Computed values

the RPA on formation and cohesion (on r2SCAN's orbitals) run on orthorhombic PbBa in Cmcm finished: RPA cohesive energy = 3.09 eV atom⁻¹, formation energy from exact exchange plus RPA correlation (EXX+RPA) = -0.694 eV atom⁻¹ [lab value: formation enthalpy -150 kJ/mol]
the RPA on formation and cohesion (on r2SCAN's orbitals) run on tetragonal Be2AuZr2 in P4/mbm finished: RPA cohesive energy = 4.73 eV atom⁻¹
the RPA on formation and cohesion (on r2SCAN's orbitals) run on Ti5Bi4 in I4/m finished: RPA cohesive energy = 3.86 eV atom⁻¹
the RPA on formation and cohesion (on r2SCAN's orbitals) run on monoclinic Al4Y2Sr6O15 in C2 finished: RPA cohesive energy = 5.90 eV atom⁻¹, formation energy from exact exchange plus RPA correlation (EXX+RPA) = -3.40 eV atom⁻¹
the RPA on formation and cohesion (on r2SCAN's orbitals) run on orthorhombic Co3Mn2Si in Cmmm finished: RPA cohesive energy = 3.90 eV atom⁻¹
the RPA on formation and cohesion (on r2SCAN's orbitals) run on Mn15Co4Ga in P4/mmm finished: RPA cohesive energy = 2.83 eV atom⁻¹